## NaCu3Se2 [C2/m]
r2SCAN+rVV10 results
magnetic moment: 0.00 μB/formula unit

## triclinic Al₂BiP₂S₈SbTe [No. 1]
r2SCAN+rVV10 results
magnetic moment: 0.00 μB/formula unit

## hexagonal UPt<sub>3</sub> [P6<sub>3</sub>/mmc, No. 194]
r2SCAN meta-GGA results
total spin moment: 1.89 μB/formula unit

## tetragonal CrPt<sub>4</sub> [I4/m, No. 87]
r2SCAN meta-GGA results
remark: not the ground state
total magnetic moment: 2.81 μB per formula unit

## cubic In<sub>4</sub>SbAs<sub>3</sub> [P-43m, No. 215]
r2SCAN+rVV10 results
magnetic moment per formula unit: 0.00 μB

## tetragonal BaSrB<sub>2</sub>O<sub>5</sub> [I4/mcm, No. 140]
r2SCAN meta-GGA results
magnetic moment: 0.00 μB/formula unit

## CrMnV2O7 [C2]
DFT (PBEsol) results
remark: another spin order may be lower
total spin moment: 9.00 μB/formula unit

## wurtz-stannite Li<sub>2</sub>CdSiS<sub>4</sub>
r2SCAN+rVV10 results
total magnetic moment: 0.00 μB per formula unit

## orthorhombic H<sub>4</sub>CoO<sub>2</sub>Cl<sub>2</sub> [Immm, No. 71]
DFT (PBE) results
remark: other calculations of this phase find no net moment
net moment per formula unit: 3.00 μB

## orthorhombic PtBr<sub>2</sub> [Pnnm, No. 58]
r2SCAN+rVV10 results
total spin moment: 0.00 μB/formula unit

## C15 ScFe<sub>2</sub>
DFT (PBEsol) results
total spin moment: 2.52 μB per formula unit

## orthorhombic Rh<sub>3</sub>Sn<sub>4</sub>Sb<sub>3</sub>O<sub>20</sub> [Cmm2, No. 35]
DFT-LDA results
total magnetic moment: 0.00 μB per formula unit

## monoclinic BeMn<sub>3</sub>S<sub>4</sub> [Cm, No. 8]
r2SCAN meta-GGA results
net moment per formula unit: 0.00 μB

## triclinic Fe<sub>2</sub>B<sub>2</sub>O<sub>5</sub> [P1, No. 1]
r2SCAN+U results
magnetic moment per formula unit: 0.00 μB

## trigonal Ni<sub>7</sub>Pd<sub>2</sub> [P-31m, No. 162]
optB88-vdW results
remark: another spin order may be lower
total magnetic moment: 5.08 μB/formula unit

## tetragonal CsRbMgFeF<sub>6</sub> [I-4m2, No. 119]
r2SCAN meta-GGA results
total spin moment: 0.00 μB/formula unit

## monoclinic K<sub>3</sub>Sc<sub>2</sub>PaS<sub>6</sub> [C2/m, No. 12]
r2SCAN meta-GGA results
total spin moment: 0.00 μB/formula unit

## tetragonal LiBi<sub>2</sub> [P4/mmm, No. 123]
r2SCAN+rVV10 results
net moment: 0.00 μB/formula unit

## WTi2O6 [C2]
HSE06 hybrid DFT results
remark: another spin order may be lower
magnetic moment: 2.00 μB/formula unit

## tetragonal AlMoCo<sub>6</sub> [P4/mmm, No. 123]
DFT (PBE) results
remark: another spin order may be lower
magnetic moment: 1.26 μB/formula unit

## cubic CrMn<sub>2</sub>Ir [Fm-3m, No. 225]
MS-PBEl results
remark: doubtful; another spin order may be lower
magnetic moment per formula unit: 5.00 μB

## triclinic KLi<sub>3</sub>PbO<sub>4</sub> [P-1, No. 2]
r2SCAN meta-GGA results
net moment: 0.00 μB/formula unit

## NaAlF4 [C2]
r2SCAN meta-GGA results
magnetic moment: 0.00 μB per formula unit

## Ta4V7Os2Ir3 [P1]
r2SCAN meta-GGA results
magnetic moment: 0.00 μB per formula unit